First-principles data

At the r2SCAN+rVV10 level, melt-quenched amorphous Sb₀.₄₆Se₀.₃₃As₀.₂₁ (remark: a learned potential made the glass) shows a mass density of 5.521 g/cm3, a Young's modulus E of 26.268 GPa, a CN_avg of 2.800, a mean bond length ⟨d⟩ of 2.689 angstrom and an energy of formation of -0.030 eV/atom.
At the LAK level, WRu2Zn (Fm-3m) (at 7.5 GPa) shows an average volume per atom of 14.1 A^3/atom.
At the r2SCAN+rVV10 level, tetragonal CdSnAs₂(110) grown on cubic InAs(110) shows a work of separation of 1.34 J/m^2, a minimum distance across the interface of 2.61 angstrom and an interface dipole of 0.05 eV.
According to vdW-DF-C09, the (110) surface of Fe2CoPd3 (P4/mmm) (7.5 Å film) has a theoretical VBM–CBM gap of 0.00 eV.